Calculated properties

PET-OMAD-S (machine-learned potential) gives Sc3AlN4 (Cmmm, No. 65) a cell volume V of 167.7 Å³ and a number of atoms in the cell of 16. r2SCAN gives Ba3TiO5 (P4/nmm, No. 129) a cell volume V (Z = 2) of 319.7 Å³ and a volume per atom of 17.76 Å³. r2SCAN+rVV10 predicts that LiSnTe2 (C2/c) has a cell volume V of 872.6 Å³ and a number of formula units Z of 8. MS0 predicts that HfPtAl (P63/mmc, No. 194) has a cell volume V of 99.33 Å³ and a number of formula units Z of 2.